Simulation summary

When NbNiCuIn in F-43m is calculated with r2SCAN, the CIELAB lightness L* is 76, the a* coordinate in CIELAB color space is -3, the yellowness (b*) is 3 and the CIE 1976 a,b chroma is 4.
We ran r2SCAN+rVV10 on BaSrRhCu in R3m and found that its CIELAB lightness L* is 73, its a* coordinate in CIELAB color space is 2, its yellowness (b*) is -3 and its CIE 1976 a,b chroma is 4.